As measured, GdP (Fm-3m) has a density of 6.668 g/cm³ (X-ray).
Q: What does r²SCAN give for GdP (space group Fm-3m)?
A: The hull distance is 0.0 meV atom⁻¹, the energy of cohesion is 5.49 eV/atom, the electronic density of states at the Fermi level N(EF) is 0.08 per eV per atom, the Sommerfeld constant without mass enhancement is 0.36 mJ/(mol K²) and the D_calc is 6.60 g cm⁻³.

Q: What does r²SCAN give for Ca8Ga3 (space group P-1)?
A: The hull distance is 12 meV atom⁻¹, the energy of cohesion is 2.63 eV/atom, the electronic density of states at the Fermi level N(EF) is 0.19 per eV per atom, the Sommerfeld constant without mass enhancement is 5.1 mJ/(mol K²) and the D_calc is 2.62 g cm⁻³.

Task: estimate the r²SCAN result for Al4Pd2Sr3 (space group C2/m).
Answer: hull distance 76 meV atom⁻¹, energy of cohesion 3.62 eV/atom, electronic density of states at the Fermi level N(EF) 0.55 per eV per atom, Sommerfeld constant without mass enhancement 11.70 mJ/(mol K²) and D_calc 4.22 g cm⁻³

Q: What does r²SCAN give for CuPd2Y8 (space group C2/m)?
A: The hull distance is 60 meV atom⁻¹, the energy of cohesion is 4.43 eV/atom, the electronic density of states at the Fermi level N(EF) is 0.98 per eV per atom, the Sommerfeld constant without mass enhancement is 25.4 mJ/(mol K²) and the D_calc is 5.61 g cm⁻³.

Q: What does r²SCAN give for AlMo5V6 (space group Immm)?
A: The hull distance is 14 meV atom⁻¹, the energy of cohesion is 5.15 eV/atom, the electronic density of states at the Fermi level N(EF) is 0.69 per eV per atom, the Sommerfeld constant without mass enhancement is 19.7 mJ/(mol K²) and the D_calc is 7.87 g cm⁻³.

Q: What does r²SCAN give for CaZn2AlSi (space group Imm2)?
A: The hull distance is 0.0 meV atom⁻¹, the energy of cohesion is 3.03 eV/atom, the electronic density of states at the Fermi level N(EF) is 0.20 per eV per atom, the Sommerfeld constant without mass enhancement is 2.30 mJ/(mol K²) and the D_calc is 4.12 g cm⁻³.

Task: estimate the r²SCAN result for PtCd2Na3O6 (space group C2/m).
Answer: hull distance 0.0 meV atom⁻¹, energy of cohesion 3.64 eV/atom, electronic density of states at the Fermi level N(EF) 0.38 per eV per atom, Sommerfeld constant without mass enhancement 10.8 mJ/(mol K²), D_calc 6.58 g cm⁻³ and formation energy E_f calculated with spin–orbit coupling (SOC) -1.312 eV/atom

Task: estimate the r²SCAN result for AlCu2Sr (space group R3m).
Answer: hull distance 79 meV atom⁻¹, energy of cohesion 3.47 eV/atom, electronic density of states at the Fermi level N(EF) 0.43 per eV per atom, Sommerfeld constant without mass enhancement 4.08 mJ/(mol K²) and D_calc 4.65 g cm⁻³

Task: estimate the r²SCAN result for Ga4AuSc5 (space group P4/mmm).
Answer: hull distance 42 meV atom⁻¹, energy of cohesion 4.17 eV/atom, electronic density of states at the Fermi level N(EF) 0.51 per eV per atom, Sommerfeld constant without mass enhancement 11.9 mJ/(mol K²), D_calc 6.18 g cm⁻³ and formation energy E_f calculated with spin–orbit coupling (SOC) -0.684 eV/atom

Task: estimate the r²SCAN result for Sn5Rh3La2 (space group Cmc21).
Answer: hull distance 13 meV atom⁻¹, energy of cohesion 4.82 eV/atom, electronic density of states at the Fermi level N(EF) 0.52 per eV per atom, Sommerfeld constant without mass enhancement 12.3 mJ/(mol K²), D_calc 8.79 g cm⁻³ and formation energy E_f calculated with spin–orbit coupling (SOC) -0.773 eV/atom

Q: What does r²SCAN give for Sn3AgCa2 (space group Cm)?
A: The hull distance is 80 meV atom⁻¹, the energy of cohesion is 3.28 eV/atom, the electronic density of states at the Fermi level N(EF) is 0.39 per eV per atom, the Sommerfeld constant without mass enhancement is 5.58 mJ/(mol K²), the D_calc is 5.69 g cm⁻³ and the formation energy E_f calculated with spin–orbit coupling (SOC) is -0.477 eV/atom.

Q: What does r2SCAN+rVV10 give for IrAg2CsCl8 (space group P-1)?
A: The hull distance is 45 meV atom⁻¹, the energy of cohesion is 3.05 eV/atom, the electronic density of states at the Fermi level N(EF) is 0.41 per eV per atom, the Sommerfeld constant without mass enhancement is 11.5 mJ/(mol K²), the D_calc is 4.31 g cm⁻³ and the formation energy E_f calculated with spin–orbit coupling (SOC) is -0.958 eV/atom.

Task: estimate the r²SCAN result for Ga8Pt3Pd2 (space group Cmmm).
Answer: hull distance 101 meV atom⁻¹, energy of cohesion 4.23 eV/atom, electronic density of states at the Fermi level N(EF) 0.36 per eV per atom, Sommerfeld constant without mass enhancement 11.0 mJ/(mol K²), D_calc 10.47 g cm⁻³ and formation energy E_f calculated with spin–orbit coupling (SOC) -0.523 eV/atom

Task: estimate the r²SCAN result for SrMg2InGa (space group I4mm).
Answer: hull distance 4 meV atom⁻¹, energy of cohesion 2.47 eV/atom, electronic density of states at the Fermi level N(EF) 0.46 per eV per atom, Sommerfeld constant without mass enhancement 5.40 mJ/(mol K²) and D_calc 4.09 g cm⁻³

Task: estimate the r²SCAN result for RhCo2Ti3 (space group P4/mmm).
Answer: hull distance 0.0 meV atom⁻¹, energy of cohesion 5.37 eV/atom, electronic density of states at the Fermi level N(EF) 0.72 per eV per atom, Sommerfeld constant without mass enhancement 10.14 mJ/(mol K²) and D_calc 7.29 g cm⁻³

Q: What does r²SCAN give for Ga2Pd2Mg2Ba (space group R-3m)?
A: The hull distance is 105 meV atom⁻¹, the energy of cohesion is 3.31 eV/atom, the electronic density of states at the Fermi level N(EF) is 0.55 per eV per atom, the Sommerfeld constant without mass enhancement is 9.17 mJ/(mol K²) and the D_calc is 5.90 g cm⁻³.

Measurements on CoSb2 (P21/c) find a formation enthalpy of -54 kJ/mol (298 K). Measurements on CoSb2 (arsenopyrite, P21/c) find a density of 8.37 g/cm³ (298 K).
Task: estimate the r²SCAN result for orthorhombic CoSb2.
Answer: hull distance 46 meV atom⁻¹, energy of cohesion 3.35 eV/atom, electronic density of states at the Fermi level N(EF) 0.28 per eV per atom, Sommerfeld constant without mass enhancement 2.01 mJ/(mol K²), D_calc 8.32 g cm⁻³ and formation energy E_f calculated with spin–orbit coupling (SOC) -0.079 eV/atom

Q: What does r²SCAN give for Bi2RuTi4 (space group I4/mcm)?
A: The hull distance is 84 meV atom⁻¹, the energy of cohesion is 4.57 eV/atom, the electronic density of states at the Fermi level N(EF) is 0.47 per eV per atom, the Sommerfeld constant without mass enhancement is 7.70 mJ/(mol K²), the D_calc is 8.19 g cm⁻³ and the formation energy E_f calculated with spin–orbit coupling (SOC) is -0.314 eV/atom.

Task: estimate the r²SCAN result for V4NiRu5 (space group P4/mmm).
Answer: hull distance 45 meV atom⁻¹, energy of cohesion 5.73 eV/atom, electronic density of states at the Fermi level N(EF) 0.78 per eV per atom, Sommerfeld constant without mass enhancement 18.3 mJ/(mol K²) and D_calc 9.70 g cm⁻³

Q: What does r²SCAN give for AuAgTi2 (space group P4mm)?
A: The hull distance is 54 meV atom⁻¹, the energy of cohesion is 4.17 eV/atom, the electronic density of states at the Fermi level N(EF) is 0.50 per eV per atom, the Sommerfeld constant without mass enhancement is 4.72 mJ/(mol K²), the D_calc is 9.89 g cm⁻³ and the formation energy E_f calculated with spin–orbit coupling (SOC) is -0.274 eV/atom.

Q: What does r²SCAN give for Rh4Ni (space group Immm)?
A: The hull distance is 30 meV atom⁻¹, the energy of cohesion is 5.25 eV/atom, the electronic density of states at the Fermi level N(EF) is 1.33 per eV per atom, the Sommerfeld constant without mass enhancement is 15.70 mJ/(mol K²) and the D_calc is 11.81 g cm⁻³.

Q: What does r²SCAN give for In4AuBa (space group Cmcm)?
A: The hull distance is 45 meV atom⁻¹, the energy of cohesion is 3.00 eV/atom, the electronic density of states at the Fermi level N(EF) is 0.29 per eV per atom, the Sommerfeld constant without mass enhancement is 4.14 mJ/(mol K²), the D_calc is 8.16 g cm⁻³ and the formation energy E_f calculated with spin–orbit coupling (SOC) is -0.500 eV/atom.

Q: What does r²SCAN give for Ba2SrNbO6 (space group P21/c)?
A: The hull distance is 90 meV atom⁻¹, the energy of cohesion is 5.84 eV/atom, the electronic density of states at the Fermi level N(EF) is 0.39 per eV per atom, the Sommerfeld constant without mass enhancement is 9.2 mJ/(mol K²) and the D_calc is 5.57 g cm⁻³.

Q: What does r²SCAN give for Ca3Sr7 (space group C2/m)?
A: The hull distance is 10 meV atom⁻¹, the energy of cohesion is 1.88 eV/atom, the electronic density of states at the Fermi level N(EF) is 0.41 per eV per atom, the Sommerfeld constant without mass enhancement is 9.6 mJ/(mol K²) and the D_calc is 2.35 g cm⁻³.

Task: estimate the r²SCAN result for Pt2ZnGa4 (space group R-3m).
Answer: hull distance 62 meV atom⁻¹, energy of cohesion 3.94 eV/atom, electronic density of states at the Fermi level N(EF) 0.42 per eV per atom, Sommerfeld constant without mass enhancement 7.00 mJ/(mol K²), D_calc 9.81 g cm⁻³ and formation energy E_f calculated with spin–orbit coupling (SOC) -0.470 eV/atom

Task: estimate the r²SCAN result for AlIrCoMg (space group F-43m).
Answer: hull distance 88 meV atom⁻¹, energy of cohesion 4.77 eV/atom, electronic density of states at the Fermi level N(EF) 0.26 per eV per atom, Sommerfeld constant without mass enhancement 2.44 mJ/(mol K²), D_calc 9.32 g cm⁻³ and formation energy E_f calculated with spin–orbit coupling (SOC) -0.468 eV/atom

Q: What does r2SCAN+rVV10 give for CaEuAu2Sb2 (space group P3m1)?
A: The hull distance is 1 meV atom⁻¹, the energy of cohesion is 3.92 eV/atom, the electronic density of states at the Fermi level N(EF) is 0.07 per eV per atom, the Sommerfeld constant without mass enhancement is 1.02 mJ/(mol K²), the D_calc is 9.06 g cm⁻³ and the formation energy E_f calculated with spin–orbit coupling (SOC) is -0.953 eV/atom.

Task: estimate the r²SCAN result for Mg2La3 (space group I4/mmm).
Answer: hull distance 11 meV atom⁻¹, energy of cohesion 3.14 eV/atom, electronic density of states at the Fermi level N(EF) 0.93 per eV per atom, Sommerfeld constant without mass enhancement 11.00 mJ/(mol K²) and D_calc 4.68 g cm⁻³

Q: What does r²SCAN give for Al8NiSc2 (space group P4/mmm)?
A: The hull distance is 4 meV atom⁻¹, the energy of cohesion is 4.27 eV/atom, the electronic density of states at the Fermi level N(EF) is 0.28 per eV per atom, the Sommerfeld constant without mass enhancement is 7.4 mJ/(mol K²) and the D_calc is 3.35 g cm⁻³.

Task: estimate the r²SCAN result for UNi4In (space group F-43m).
Answer: hull distance 1 meV atom⁻¹, energy of cohesion 4.65 eV/atom, electronic density of states at the Fermi level N(EF) 0.96 per eV per atom, Sommerfeld constant without mass enhancement 13.62 mJ/(mol K²), D_calc 11.36 g cm⁻³ and formation energy E_f calculated with spin–orbit coupling (SOC) -0.265 eV/atom

Task: estimate the r²SCAN result for Mn4Nb2Si5 (space group Ibam).
Answer: hull distance 0.0 meV atom⁻¹, energy of cohesion 4.97 eV/atom, electronic density of states at the Fermi level N(EF) 0.41 per eV per atom, Sommerfeld constant without mass enhancement 10.8 mJ/(mol K²) and D_calc 6.22 g cm⁻³

Q: What does r²SCAN give for La2Co3IrAs4 (space group P-4m2)?
A: The hull distance is 118 meV atom⁻¹, the energy of cohesion is 4.85 eV/atom, the electronic density of states at the Fermi level N(EF) is 0.47 per eV per atom, the Sommerfeld constant without mass enhancement is 11.0 mJ/(mol K²), the D_calc is 9.16 g cm⁻³ and the formation energy E_f calculated with spin–orbit coupling (SOC) is -0.781 eV/atom.